Simulation summary

With r2SCAN with HSE06 band edges, we obtain for v_O in RbMoO3(IO3) (rubidium molybdenyl iodate) [Pna21, #33] (Wyckoff 4a, (x, y, z) = (0.06, 0.52, 0.97), μ_i fixed by the compound's decomposition products) (remark: further charges may be stable) a midgap formation energy of 1.14 eV.
With r2SCAN+U, we obtain for Ca2TaMoO6 [P21/m, #11] a formation energy of -3.1 eV/atom.
With r2SCAN, we obtain for In2WO6 [P212121] a Pugh ratio (K/G) of 2.85, a longitudinal elastic wave velocity (v_l) of 5.65 km/s, a transverse sound velocity of 2.76 km/s, a Debye-averaged speed of sound of 3.11 km/s, a characteristic Debye temperature Θ of 400 K and a glass limit of κ_lat of 1.2 W/(m K).
Calculations on ScZr3Mn8 [Cm, #8] with r2SCAN yield a DOS at E_F of 0.71 per eV per atom.
With r2SCAN, we obtain for the (100) face of LaIr2GeSi [I4mm, #107] (slab thickness = 8.3 Å) an E_surf of 1.6 J/m².
With r2SCAN+rVV10, we obtain for La2SnSe4 [C2/m, #12] an energy above the hull (EAH) of 146 meV atom⁻¹, a cohesive energy of 4.92 eV/atom, a mass per unit volume of 5.27 g/cm³ and a heat of formation with spin-orbit effects included of -1.670 eV/atom.
With r2SCAN, we obtain for SrPdPtAl5 [Imm2, #44] a number of electrons in occupied 4d states per Pd atom of 9.3, an occupied Pd 4d band centre relative to E_F of -4.23 eV, a number of electrons in occupied 5d states per Pt atom of 9.1, an occupied Pt 5d band centre relative to E_F of -4.38 eV, a number of electrons in occupied 3p states per Al atom of 2.2 and an occupied Al 3p band centre relative to E_F of -3.34 eV.
With r2SCAN+rVV10, we obtain for Y2InSe [Cmcm, #63] an imaginary part of the interband dielectric function at 3 eV of 5.5 and an imaginary part of the interband dielectric function at 5 eV of 9.1.
With r2SCAN+rVV10, we obtain for BeAl2O4 (100) covered by Rh (111) (remark: this method failed a lab check: a work of adhesion's change between two substrates) an interfacial cleavage energy of 1.69 J/m², an effective work of adhesion min(W_sep, 2γ_metal) of 1.69 J/m² and an equilibrium contact angle of 112 degrees.
With HSE06+SOC, we obtain for GaAs0.75P0.25/GaAs0.3125P0.6875 on GaAs(001) a CBM of GaAs0.3125P0.6875 relative to GaAs0.75P0.25 of 0.0401 eV, a VBM of GaAs0.75P0.25 relative to GaAs0.3125P0.6875 of 0.110 eV, a calculated band gap E_g of GaAs0.75P0.25 of 1.51 eV and a calculated band gap E_g of GaAs0.3125P0.6875 of 1.66 eV.
Calculations on In5Sb3Se3 [Pmm2, #25] with r2SCAN+SOC (remark: doubtful: the gap is so narrow that the bands may be inverted) yield a directional harmonic mean hole mass ⟨1/m_h*⟩⁻¹ of 0.095 m_e.
With r2SCAN+rVV10, we obtain for Zr4VWN6 [C2/m, #12] (remark: not the ground state; doubtful: the cell and its end members may not have kept one structure) an alloy formation enthalpy from the Immm parent compounds Zr2VN3 and Zr2WN3 of -21.37 meV atom⁻¹.
With r2SCAN+rVV10 shifted to the HSE06 gap, we obtain for Rb2CeSe3 [C2/m, #12] a calculated E_onset − E_g of 0.13 eV, an E_onset (direct absorption, α = 10/μm) of 2.13 eV, an absorption coefficient at 589 nm from direct transitions of 5.4 per μm and a limiting efficiency of a 0.5-micrometre-thick solar cell based on the direct absorption spectrum of 20.6 %.
With HSE06, we obtain for L12 titanium trialuminide [Pm-3m, #221] a near-Fermi-level density of states (DOS, window half-width ≈ 0.4 eV) of 0.428 states/eV per atom.
With r2SCAN, we obtain for C14H20O2 [P-1, #2] an electronic band gap at the r2SCAN level without SOC of 3.68 eV.
Calculations on CsCuSe4 [P212121, #19] with r2SCAN+rVV10 yield a magnetization M of 0.0 μB per atom.
Calculations on C6H2NF5 [Cc] with r2SCAN+SOC yield a valence-band spin splitting of 0.00 meV and a conduction-electron spin splitting of 0.00 meV.
With r2SCAN with HSE06 band edges, we obtain for interstitial Se in Zn2SeS [P3m1] (in the growth that favours it most) an energy of formation for net charge +2 with the electron chemical potential at the VBM of 2.00 eV, an energy of formation for net charge +1 with the electron chemical potential at the VBM of 1.98 eV, an energy of formation for net charge -1 with the electron chemical potential at the VBM of 5.01 eV and an energy of formation for net charge -2 with the electron chemical potential at the VBM of 7.32 eV.
Calculations on CaRu2GeC [Cmcm, #63] with r2SCAN yield a stiffness matrix element C44 of 39.0 GPa, a stiffness matrix element C55 of 72.5 GPa and a stiffness matrix element C66 of 58.8 GPa.
With HSE06, we obtain for C10H10Cl2CoN2O2 [C2/c, #15] a calculated bandgap of 4.0 eV.
Calculations on the 121Sb nuclear gamma resonance (NGR) spectrum of Cu2ZnSbS4 [I-42m, #121] with r2SCAN yield a Sb Mössbauer shift δ (w.r.t. InSb) of -5.61 mm/s, an eQV_zz(Sb) of -1.41 mm/s, a main component V_zz of the EFG tensor at Sb of 3.21 ×10²¹ V/m² and an electric field gradient asymmetry η at the antimony nucleus of 0.00.
With HSE06, we obtain for Zn2SiO5 [Imm2] a calculated bandgap of 4.4 eV.
Calculations on Si2BAsO8 [P-4] with r2SCAN yield a mass per unit volume of 2.92 g/cm³, an energy above the lowest-energy combination of other phases of 104 meV atom⁻¹ and a cohesive energy of 5.75 eV/atom.
Calculations on In2ZrBr6 [P21/c] with r2SCAN+rVV10 yield a formation energy of -1.2 eV/atom.